Computed values

Task: estimate the r2SCAN+rVV10 result for VS<sub>2</sub>I<sub>2</sub> (P-1).
Answer: mean Bader effective charge Q<sub>B</sub> of V 1.44 e, mean Bader effective charge Q<sub>B</sub> of S -0.33 e and mean Bader effective charge Q<sub>B</sub> of I -0.39 e